First-principles data

According to r²SCAN, a BaSi<sub>6</sub>N<sub>8</sub>(010) slab (space group Imm2) (top layer 2 N, then N) has a filled surface-state level above E<sub>v</sub> of 0.42 eV, a depth of empty surface states below the conduction band minimum of 0.80 eV and a direction-averaged surface stress (tensile positive) of -0.8 N/m.
According to r²SCAN, Pt3GeSi2 (space group P21/m) has a volume of 15 Å^3/atom.